Computed values

crystal & symmetry & method & remark & result \\
\hline
ZrIn2Ga & P4/mmm & optB86b-vdW & - & unit cell volume 82.53 Å³; number of formula units Z 1; volume per atom 20.63 Å³ \\
Li$_2$RbAsSe$_4$ & I-42m & r2SCAN+rVV10 & - & volume of the conventional unit cell 421.6 Å³; number of formula units Z 2 \\
C$_{26}$H$_{12}$F$_2$N$_2$O$_4$ & P2$_1$/c & rVV10 & doubtful: the cell isn't fully relaxed & conventional cell volume 925.7 Å³; number of atoms in the cell 92 \\
YInCO & P63mc & MACE-MPA-0 (machine-learned potential) & - & unit-cell volume (Z = 2) 131.8 Å³; volume per atom 16.48 Å³ \\
ordered Mg$_{0.5}$Zn$_{0.5}$Sc & Fm-3m & HSE03 & - & cell volume V (16 atoms) 333.8 Å³ \\
indium gallium aluminum arsenide In$_2$GaAl$_3$As$_6$ & Cm & PBE & - & unit-cell volume (Z = 2) 610.1 Å³ \\
MgCu$_2$SiTe$_3$S & Cm & HSE06 & - & unit cell volume 407.0 Å³; number of formula units Z 2 \\
In$_4$TeSe$_2$S & Pm & LDA & - & unit cell volume 231.7 Å³; number of atoms in the cell 8 \\